Simulation summary

Task: estimate the r2SCAN + spin-orbit coupling result for Bi2 Mg1 Sr2 (Cmc21, No. 36) (remark: The undoped crystal's own electrons and holes change the coefficient by 10 μV/K or more up to 10¹⁸ per cm³ at 600 K and up to 10¹⁹ at 900 K, and the second set's often at heavier doping and lower temperature too. Those values hang on the gap, and on giving electrons and holes the same relaxation time. r2SCAN usually makes a gap too narrow. HSE06 gives these bands a gap of 0.47 eV).
Answer: undoped conductivity σ along lattice vector c divided by scattering time τ at 300 K 3e-05 ×10¹⁸ per Ω m s, undoped conductivity σ along lattice vector c divided by scattering time τ at 600 K 0.016 ×10¹⁸ per Ω m s and undoped conductivity σ along lattice vector c divided by scattering time τ at 900 K 0.16 ×10¹⁸ per Ω m s

Q: What does r2SCAN + spin-orbit coupling give for LiSrSb (Pnma) (remark: The undoped crystal's own electrons and holes change the coefficient by 10 μV/K or more up to 10¹⁸ per cm³ at 900 K, and the second set's often at heavier doping and lower temperature too. Those values hang on the gap, and on giving electrons and holes the same relaxation time. r2SCAN usually makes a gap too narrow. HSE06 gives these bands a gap of 1.01 eV)?
A: The intrinsic electrical conductivity in the a direction divided by the relaxation time at 600 K is 0.00080 ×10¹⁸ per Ω m s, the intrinsic electrical conductivity in the a direction divided by the relaxation time at 900 K is 0.025 ×10¹⁸ per Ω m s, the intrinsic electrical conductivity in the b direction divided by the relaxation time at 600 K is 0.00097 ×10¹⁸ per Ω m s, the intrinsic electrical conductivity in the b direction divided by the relaxation time at 900 K is 0.033 ×10¹⁸ per Ω m s, the undoped conductivity σ along lattice vector c divided by scattering time τ at 600 K is 0.00053 ×10¹⁸ per Ω m s and the undoped conductivity σ along lattice vector c divided by scattering time τ at 900 K is 0.021 ×10¹⁸ per Ω m s.

Task: estimate the r2SCAN + spin-orbit coupling result for La1 Pd1 Sb1 (P63/mmc, No. 194) (remark: The undoped crystal's own electrons and holes change the coefficient by 10 μV/K or more up to 10²⁰ per cm³ at 300 K, up to 10²⁰ at 600 K and up to 10²⁰ at 900 K, and the second set's often at heavier doping and lower temperature too. Those values, of which some even have their sign reversed, hang on the overlap, and on giving electrons and holes the same relaxation time).
Answer: intrinsic electrical conductivity in the a direction divided by the relaxation time at 300 K 32 ×10¹⁸ per Ω m s, intrinsic electrical conductivity in the a direction divided by the relaxation time at 600 K 43 ×10¹⁸ per Ω m s, intrinsic electrical conductivity in the a direction divided by the relaxation time at 900 K 54 ×10¹⁸ per Ω m s, undoped conductivity σ along lattice vector c divided by scattering time τ at 300 K 8.2 ×10¹⁸ per Ω m s, undoped conductivity σ along lattice vector c divided by scattering time τ at 600 K 12 ×10¹⁸ per Ω m s and undoped conductivity σ along lattice vector c divided by scattering time τ at 900 K 16 ×10¹⁸ per Ω m s

Task: estimate the r2SCAN + spin-orbit coupling result for Cd1 Hg1 S2 (Pna21, No. 33) (remark: The undoped crystal's own electrons and holes change the coefficient by 10 μV/K or more up to 10¹⁹ per cm³ at 900 K, and the second set's often at heavier doping and lower temperature too. Those values hang on the gap, and on giving electrons and holes the same relaxation time. r2SCAN usually makes a gap too narrow. HSE06 gives these bands a gap of 1.33 eV).
Answer: intrinsic electrical conductivity in the a direction divided by the relaxation time at 600 K 0.0041 ×10¹⁸ per Ω m s, intrinsic electrical conductivity in the a direction divided by the relaxation time at 900 K 0.078 ×10¹⁸ per Ω m s, intrinsic electrical conductivity in the b direction divided by the relaxation time at 900 K 0.078 ×10¹⁸ per Ω m s, undoped conductivity σ along lattice vector c divided by scattering time τ at 600 K 0.0043 ×10¹⁸ per Ω m s and undoped conductivity σ along lattice vector c divided by scattering time τ at 900 K 0.082 ×10¹⁸ per Ω m s

Q: What does r2SCAN + spin-orbit coupling give for B1 Bi1 S4 Sr1 (C2/m, No. 12)?
A: The σ/τ in the direction of maximum conductivity at zero doping and T = 900 K is 0.0010 ×10¹⁸ per Ω m s, the undoped σ/τ along the second-best conducting axis at 900 K is 0.00018 ×10¹⁸ per Ω m s and the undoped electrical conductivity over relaxation time along the third principal axis at 900 K is 6.9e-05 ×10¹⁸ per Ω m s.

Task: estimate the HSE06 + spin-orbit coupling result for Ba2 P1 Sb1 Zn1 (P21/m, No. 11).
Answer: σ/τ in the direction of maximum conductivity at zero doping and T = 600 K 0.0023 ×10¹⁸ per Ω m s, σ/τ in the direction of maximum conductivity at zero doping and T = 900 K 0.081 ×10¹⁸ per Ω m s, undoped σ/τ along the second-best conducting axis at 600 K 0.00067 ×10¹⁸ per Ω m s, undoped σ/τ along the second-best conducting axis at 900 K 0.023 ×10¹⁸ per Ω m s, undoped electrical conductivity over relaxation time along the third principal axis at 600 K 0.00042 ×10¹⁸ per Ω m s and undoped electrical conductivity over relaxation time along the third principal axis at 900 K 0.013 ×10¹⁸ per Ω m s

Task: estimate the HSE06 + spin-orbit coupling result for In2GeSe (I-42d).
Answer: intrinsic electrical conductivity in the a direction divided by the relaxation time at 300 K 0.00033 ×10¹⁸ per Ω m s, intrinsic electrical conductivity in the a direction divided by the relaxation time at 600 K 0.068 ×10¹⁸ per Ω m s, intrinsic electrical conductivity in the a direction divided by the relaxation time at 900 K 0.47 ×10¹⁸ per Ω m s, undoped conductivity σ along lattice vector c divided by scattering time τ at 300 K 0.00033 ×10¹⁸ per Ω m s, undoped conductivity σ along lattice vector c divided by scattering time τ at 600 K 0.067 ×10¹⁸ per Ω m s and undoped conductivity σ along lattice vector c divided by scattering time τ at 900 K 0.46 ×10¹⁸ per Ω m s

Q: What does r2SCAN + spin-orbit coupling give for Na2Cu4S3 (C2/m) (remark: The undoped crystal's own electrons and holes change the coefficient by 10 μV/K or more up to 10¹⁹ per cm³ at 300 K, up to 10²⁰ at 600 K and up to 10²⁰ at 900 K, and the second set's often at heavier doping and lower temperature too. Those values hang on the gap, and on giving electrons and holes the same relaxation time. r2SCAN usually makes a gap too narrow. HSE06 gives these bands a gap of 0.78 eV)?
A: The undoped electrical conductivity over relaxation time along the third principal axis at 300 K is 0.054 ×10¹⁸ per Ω m s, the undoped electrical conductivity over relaxation time along the third principal axis at 600 K is 0.39 ×10¹⁸ per Ω m s and the undoped electrical conductivity over relaxation time along the third principal axis at 900 K is 0.79 ×10¹⁸ per Ω m s.